{"formula": "BaCaTe2", "sg": "R-3m", "xc": "r2SCAN+rVV10", "mean Bader charge (Ba) [e]": 1.39, "mean Bader charge (Ca) [e]": 1.49, "mean Bader charge (Te) [e]": -1.44}
{"formula": "Fd-3m MgAl2O4(110) on Cmc21 BaMgF4(010)", "xc": "r2SCAN+rVV10", "work of separation [J/m²]": 0.999, "shortest distance across [Å]": 1.82, "interface dipole [eV]": 0.838}